{"compound": "AsTe", "space_group": "Fm-3m, cubic", "method": "revTPSS", "volume of the conventional unit cell (8 atoms) [Å³]": 202.6, "volume per atom [Å³]": 25.32}
{"compound": "RbPbTlBr6", "space_group": "P312, trigonal", "method": "PBEsol+D3", "remark": "doubtful: it relaxed to a cell whose proportions differ from the given one's by over 8%", "cell volume [Å³]": 322.8, "number of formula units Z": 1, "volume per atom [Å³]": 35.86}
{"compound": "V12CuGe3", "space_group": "Pmmm, orthorhombic", "method": "r2SCAN", "unit cell volume (16 atoms) [Å³]": 212.6, "volume per atom [Å³]": 13.29}
{"compound": "Pb2SnBr6", "space_group": "C2/m", "method": "r2SCAN+rVV10", "cell volume V (Z = 2) [Å³]": 623.9}
{"compound": "LaHBr2", "space_group": "R3m, rhombohedral", "method": "optB88-vdW", "unit cell volume (hexagonal axes, Z = 3) [Å³]": 306.8}
{"compound": "TiAlCl6", "space_group": "R-3", "method": "MACE-MPA-0 (machine-learned potential)", "cell volume V (hexagonal axes, 24 atoms) [Å³]": 542.6}
{"compound": "CsNa2Ag3P2", "space_group": "C2/m, monoclinic", "method": "PBEsol", "cell volume [Å³]": 382.1, "number of atoms in the cell": 16, "volume per atom [Å³]": 23.88}
{"compound": "copper dialuminide (CuAl2)", "space_group": "I4/mmm, tetragonal", "method": "PBEsol", "volume of the unit cell [Å³]": 85.66, "number of atoms in the cell": 6, "volume per atom [Å³]": 14.28}